DFT results

formula; space group; case; measured; method; result
Cs2NaAl3F12; R-3m; -; -; DFT (r2SCAN); "frequency of the strongest IR mode 556 cm⁻¹; intensity of the strongest IR band 1323 km/mol; summed IR intensity ΣI_IR 5044 km/mol; highest polar LO phonon frequency 776 cm⁻¹"
trirutile-type Bi2MgO6; -; uniaxial strain ε = +3% along [110]; -; DFT (r2SCAN); "strain energy 8.171 meV atom⁻¹; σ (uniaxial, tension positive) 7.049 GPa"
Li2Na3Br3Cl2; I4/mmm; -; -; r2SCAN+rVV10; calculated minimum vertical gap between the valence and conduction bands 4.99 eV
α-Al2BaGe2; -; conduction-band electrons; -; HSE06 with spin–orbit coupling; "maximum PF/τ at room temperature 3.9 ×10¹⁰ W/(m K² s); maximum PF/τ at 600 K 12 ×10¹⁰ W/(m K² s); maximum PF/τ at 900 K 20 ×10¹⁰ W/(m K² s)"
calcium silver phosphide Ca3Ag3P; Cmcm; -; -; hybrid DFT (HSE06); calculated band-gap energy 0.00 eV
Mo2TeS3; P3m1; -; -; r2SCAN+rVV10; "modulus of elasticity in shear 37.7 GPa; Young's modulus E 91.8 GPa; Poisson's ratio σ 0.22; crystal density 5.84 g cm⁻³; B 41.0 GPa; universal elastic anisotropy index 4.3"
pre-perovskite TiPbO3; I4/m; N substitutional on O, Wyck. 8h, x/a = 0.03, y/b = 0.6, z/c = 0, allowed chemical potentials that minimize the defect's E_f; -; r2SCAN with HSE06 band edges; "charge-state +1 formation energy (EF at the VB maximum) 2.75 eV; charge-state 0 formation energy (EF at the VB maximum) 3.47 eV; charge-state -1 formation energy (EF at the VB maximum) 4.42 eV"
downeyite (SeO2); -; -; a = 8.35, c = 5.05 Å (tetragonal); DFT-PBE; "unit cell dimension a 8.785 Å; c lattice constant 5.208 Å"